Calculated properties

Q: What does rVV10 give for AlBiSe3 (C2/m)?
A: The mean distance d_avg of the 3 nearest atoms from the Bi site is 2.781 Å.